DFT results

With DFT (r2SCAN), we obtain for CoSn-type SnFe a μ_0M (r2SCAN) of 0.77 T, an anisotropy field μ0H_A (self-consistent r2SCAN) of -2.0 T, a self-consistent r2SCAN energy-product limit of 0 kJ/m³ and a dimensionless magnetic hardness calculated self-consistently with r²SCAN of 0.00.